compound; symmetry; method; remark; result
O3 U1; Pm-3m, cubic; r²SCAN; -; "unit cell volume 70.96 Å³; number of atoms in the cell 4; volume per atom 17.74 Å³"
Ge1 Hf1 Si1 V1; Pmm2, orthorhombic; GGA-PBEsol; -; "unit cell volume 125.9 Å³; number of formula units Z 2"
Li1 S1 Si6; C2/m, monoclinic; r2SCAN+rVV10; -; "unit cell volume 1274 Å³; number of atoms in the cell 64"
Cd2Si2As3P; C2; PET-OMAD-S (machine-learned potential); -; "unit cell volume 367.6 Å³; number of formula units Z 2; volume per atom 22.98 Å³"
La2 O1 Te2; Ibam, orthorhombic; MACE-MPA-0 (machine-learned potential); -; "unit cell volume 565.3 Å³; number of atoms in the cell 20"
Cs1 Cu2 I3; Cmcm, orthorhombic; r2SCANh; -; "unit cell volume 865.2 Å³; number of atoms in the cell 24"
Ag3 Hf1 K1 Se4; P-43m, cubic; HSE; -; unit cell volume (Z = 1) 277.2 Å³
Al2 Ta3; P4/mbm, tetragonal; MACE-MPA-0 (machine-learned potential); -; unit cell volume (10 atoms) 169.7 Å³
alpha-B; R-3m; r2SCAN+rVV10; -; unit cell volume (hexagonal axes, 36 atoms) 259.6 Å³
Ba1 In2 O12 Sr3 Ta2; I4mm, tetragonal; MACE-MPA-0 (machine-learned potential); -; "unit cell volume 575.5 Å³; number of atoms in the cell 40"
Ag1 Mg2; I4/mmm, tetragonal; GGA-PBEsol; -; unit cell volume (6 atoms) 114.6 Å³
C8H12CdN6O4S2; P21/c, monoclinic; r2SCAN+rVV10; -; "unit cell volume 762.3 Å³; number of atoms in the cell 66"
Lu1 Sc5 Te10 Tl2; C2/m, monoclinic; HSE; -; unit cell volume (72 atoms) 2398 Å³
Ni1 Sb1 Zr1; Pnma, orthorhombic; r²SCAN; -; unit cell volume (12 atoms) 213.6 Å³
SnGeP2; I-42d; GGA-PBEsol; -; "unit cell volume 344.9 Å³; number of atoms in the cell 16; volume per atom 21.55 Å³"
Mg11NiO12; P4/mmm; r2SCAN+U; -; "unit cell volume 445.4 Å³; number of formula units Z 2"
TiSiN2S; Cm; GGA-PBE; -; "unit cell volume 293.3 Å³; number of atoms in the cell 20"
Br3 Ca1 Cl3 Mg1 Tl2; P1, triclinic; GGA-PBEsol; doubtful: the cells may differ in a second way, such as a distortion that only some of them made, so their differences needn't come from the stated change; "unit cell volume (10 atoms) 281.5 Å³; volume per atom 28.15 Å³"
Al1 In1 N4 Sc2; P2/m, monoclinic; GGA-PBEsol; -; "unit cell volume 87.77 Å³; number of formula units Z 1"
Y4HfCN4; I4/m; GAM; -; "unit cell volume (Z = 2) 289.1 Å³; volume per atom 14.46 Å³"
Mg2 O1 Te1; Pna21, orthorhombic; GGA-PBE; -; unit cell volume (16 atoms) 323.8 Å³
Nb1 Se5 Ta1; Pm, monoclinic; MACE-MPA-0 (machine-learned potential); -; unit cell volume (Z = 1) 197.8 Å³
Ta3AlC2 MAX phase; -; PET-OMAD-S (machine-learned potential); -; unit cell volume (Z = 2) 156.9 Å³
Br6 Na3 Sc1; C2/m, monoclinic; r2SCAN+rVV10; -; unit cell volume (Z = 2) 574.8 Å³
Al4 Co2 Rh1; R-3m, rhombohedral; r²SCAN; -; unit cell volume (hexagonal axes, 21 atoms) 279.3 Å³
rhombohedral Bi; -; SevenNet-l3i5 (machine-learned potential); -; "unit cell volume (hexagonal axes) 221.4 Å³; number of atoms in the cell 6"
As1 Ga1 In4 P4; R3m, rhombohedral; GFN1-xTB (tight binding); -; "unit cell volume (hexagonal axes) 774.2 Å³; number of formula units Z 3"
Na2Ca2AsP; P-4m2; optB86b-vdW; -; "unit cell volume 158.3 Å³; number of formula units Z 1"
Ag1 Cu3 Sr4; Pmm2, orthorhombic; CHGNet 0.3.0 (machine-learned potential); -; unit cell volume (Z = 1) 236.5 Å³
Ag2Se; Cmcm; LDA; -; "unit cell volume (12 atoms) 249.3 Å³; volume per atom 20.77 Å³"
ZrPdSn; P63mc; HSE; -; unit cell volume (Z = 2) 120.2 Å³
C1 N1 Nb2; Amm2, orthorhombic; PET-OMat-S (machine-learned potential); -; unit cell volume (Z = 6) 289.0 Å³